Simulation summary

We ran PBEsol on Co₅Mo in Cmmm, #65 (-1.5% biaxial strain in the (100) plane) and found that its density of states within about 0.2 eV of the Fermi level is 1.320 states/eV per atom, its spin polarisation near the Fermi level is -20.57 %, its largest spin moment on one atom is 1.025 μB, its energy relative to the unstrained cell is 5.713 meV/atom and its mean in-plane stress, positive in tension is -5.655 GPa.
We ran r2SCAN on Al₃Ni₃RuTi in Amm2, #38 (+0.8% uniaxial strain along [100]) and found that its density of states within about 0.2 eV of the Fermi level is 0.594 states/eV per atom, its energy relative to the unstrained cell is 0.493 meV/atom and its uniaxial stress, positive in tension is 2.017 GPa.
We ran LDA on InY₂Zn in Fm3̄m, #225 and found that its density of states within about 0.2 eV of the Fermi level is 0.766 states/eV per atom and its mean Fermi velocity is 3.081 10⁵ m/s.
When Ir₂RhV in P4/mmm, #123 (-2% biaxial strain in the (110) plane) is calculated with PBEsol, the density of states within about 0.2 eV of the Fermi level is 0.524 states/eV per atom, the mean Fermi velocity is 5.005 10⁵ m/s, the energy relative to the unstrained cell is 25.89 meV/atom and the mean in-plane stress, positive in tension is -15.86 GPa.
We ran rev-vdW-DF2 on AgGaSe2 in P3m1 and found that its density of states within about 0.2 eV of the Fermi level is 0.266 states/eV per atom and its mean Fermi velocity is 2.203 10⁵ m/s.
When Ag₂Ca in Imma, #74 (+1% biaxial strain in the (001) plane) is calculated with mBEEF (remark: doubtful: the k-mesh, or the interpolation on it, may be too coarse), the density of states within about 0.2 eV of the Fermi level is 0.373 states/eV per atom.
When a Ta₂W₃(112̄0) slab in R3̄m, #166 (9.0 Å film) is calculated with PBEsol, the density of states within about 0.2 eV of the Fermi level is 0.711 states/eV per atom.
We ran PBEsol on HfCrN in P4/nmm and found that its density of states within about 0.2 eV of the Fermi level is 0.529 states/eV per atom.
When Cu₄NiTa in F4̄3m, #216 (on the lattice of TaPtCu4) is calculated with HISS, the density of states within about 0.2 eV of the Fermi level is 0.412 states/eV per atom.
When Sn5SiC4 in Cm (at 4 GPa) is calculated with r2SCAN, the density of states within about 0.2 eV of the Fermi level is 0.310 states/eV per atom.
When Cu₂InMg₃ in P4/mmm, #123 is calculated with MS0, the density of states within about 0.2 eV of the Fermi level is 0.293 states/eV per atom.
When GeNbW in P4/nmm, #129 (on the lattice of ZrWGe) is calculated with r2SCAN, the density of states within about 0.2 eV of the Fermi level is 0.662 states/eV per atom.